Computed values

tetragonal Ag1 La1 O1 Te1 (P4/nmm), at T = 300 K; r2SCAN meta-GGA; phonon frequency at which cumulative κ<sub>lat</sub> reaches 50% of the total 89 cm-1; phonon frequency at which cumulative κ<sub>lat</sub> reaches 90% of the total 342 cm-1
orthorhombic Fe1 Ir1 Ru1 Ta1 (Pmmm); r2SCAN meta-GGA; calculated E<sub>gap</sub> with SO coupling 0.00 eV